compound & space group & case & method & electronic specific heat coefficient [mJ/(mol K²)] \\
\hline
cobalt zinc silicide (Co$_{4}$ZnSi$_{3}$) & R3 & -2.4% isotropic strain within the (0001) plane & PBEsol+DMFT & 26.360 \\
tetragonal ErFe2Si2(100) surface & I4/mmm & film 3.9 angstroms in thickness & PBEsol+DMFT & 61.45 \\
intermetallic MgY$_{2}$Ni$_{2}$ & Immm & pressurized to 1.5 GPa & PBEsol+DMFT & 9.820 \\
intermetallic RhCu$_{4}$ & I4/m & - & PBEsol+DMFT & 4.940 \\
MgSc2Pd3 & P4/mmm & - & PBEsol+DMFT & 7.038 \\
V4CrFe & P4/mmm & - & PBEsol+DMFT & 11.466 \\
Ta$_{2}$MoAsP$_{2}$ & Amm2 & - & PBEsol+DMFT & 7.974 \\
Cu3Au-type NbIr$_{3}$ & - & - & PBEsol+DMFT & 3.412 \\
hafnium zirconium nickel germanide (HfZrNi$_{2}$Ge$_{4}$) & P4mm & - & PBEsol+DMFT & 11.400 \\
chromium boride (Cr$_{2}$B$_{3}$) & Cmcm & - & PBEsol+DMFT & 10.595 \\
TiCu4 & I4/m & - & PBEsol+DMFT & 6.915 \\
AuCd-type MoPt & - & uniaxially strained by -1% along [100] & PBEsol+DMFT & 4.260 \\
MoPd5Cu2 & Fmmm & - & PBEsol+DMFT & 21.456 \\
intermetallic Sc$_{3}$PdGa$_{2}$ & P4/mmm & (101)-oriented surface, 9.4 Å thick layer & PBEsol+DMFT & 11.370 \\
intermetallic CoCu$_{5}$ & C2/m & - & PBEsol+DMFT & 36.324 \\
intermetallic FeRhAl$_{2}$ & P4/mmm & using the FeCoAl$_{2}$ cell parameters & PBEsol+DMFT & 9.440 \\